Computed values

Crystal & Symmetry & Theory & Result \\
\hline
Cs2Mn(SO4)2·6H2O & P21/c & r2SCAN+U & Weiss temperature 0.15 K \\
Y3PdGa3Si2 & P-62m & r²SCAN & n(Y 4d) per atom summed over filled states 2.2; DOS-weighted average of E − E_F over occupied Y 4d states -2.81 eV; n(Pd 4d) per atom summed over filled states 9.2; DOS-weighted average of E − E_F over occupied Pd 4d states -3.99 eV; n(Ga 4s) per atom summed over filled states 1.1; DOS-weighted average of E − E_F over occupied Ga 4s states -7.06 eV \\
ScNi2Zn3 & P6/mmm & r²SCAN & real part of the dielectric function at 633 nm -2.2; ε″(633 nm) 13 \\
C18H12Br4 & P-1 & LDA & calculated bandgap 1.5 eV \\